According to r2SCAN+rVV10 with HSE06 band edges, monolayer PdSe2 on Au(110) (remark: this method failed a lab check: a barrier's change between two contacts, against spectra) has an n-type Schottky barrier height of 0.826 eV and a p-type Schottky barrier height of 1.419 eV.
According to r2SCAN with HSE06 band edges, the AlGaSb2(001)–PtGe2 interface (remark: this method failed a lab check: a barrier's change between two contacts on one III–V crystal; this method failed a lab check: a barrier's change between two nitrides or other such compounds on Si or Ge) has an n-type Schottky barrier height of 0.55 eV and a p-type Schottky barrier height of 0.29 eV.
According to r2SCAN with HSE06 band edges, LaRu2 on ZnO(10-10) (remark: this method failed its lab check) has an n-type Schottky barrier height of -0.47 eV and a p-type Schottky barrier height of 2.97 eV.
According to r2SCAN+rVV10 with HSE06 band edges, ML phosphorene/Ta2Se (remark: this method failed a lab check: a barrier's change between two contacts, against spectra) has an n-type Schottky barrier height of 0.317 eV and a p-type Schottky barrier height of 1.20 eV.
According to r2SCAN with HSE06 band edges, ReSi on SiGe(110) has an n-type Schottky barrier height of 0.77 eV and a p-type Schottky barrier height of 0.27 eV.
According to r2SCAN+rVV10 with HSE06 band edges, Sc(0001) on top of monazite-structured LaPO4(010) has an n-type Schottky barrier height of 2.11 eV.
According to r2SCAN with HSE06 band edges, the Ga2AsSb(001)–CuAl2 interface (remark: this method failed its lab check) has an n-type Schottky barrier height of 0.07 eV and a p-type Schottky barrier height of 0.34 eV.
According to r2SCAN+rVV10 with HSE06 band edges, Fm-3m Ag(100) on P4/nmm LaOBr(001) (remark: this method failed a lab check: a barrier's change between two metals on one substrate) has an n-type Schottky barrier height of 1.08 eV and a p-type Schottky barrier height of 3.94 eV.
At the r2SCAN with HSE06 band edges level, α-FeSi2 on Ge(001) shows an n-type Schottky barrier height of 0.56 eV and a p-type Schottky barrier height of 0.09 eV.
At the r2SCAN+rVV10 with HSE06 band edges level, Bi2Se3O10(100) [C2/c] with a ZrSi2(021) [Cmcm] overlayer (remark: this method failed a lab check: a barrier's change between two metals on one substrate) shows an n-type Schottky barrier height of 1.10 eV and a p-type Schottky barrier height of 3.59 eV.
According to r2SCAN+rVV10 with HSE06 band edges, AlN(11-20) [P63mc] with an YCu5(10-10) [P6/mmm] overlayer (remark: this method failed a lab check: a barrier's change between two metals on one substrate) has an n-type Schottky barrier height of 2.64 eV and a p-type Schottky barrier height of 3.01 eV.
According to r2SCAN with HSE06 band edges, the BAs(001)–NiGe interface (remark: this method failed a lab check: a barrier's change between two contacts on one III–V crystal; this method failed a lab check: a barrier's change between two nitrides or other such compounds on Si or Ge) has an n-type Schottky barrier height of 1.41 eV and a p-type Schottky barrier height of 0.348 eV.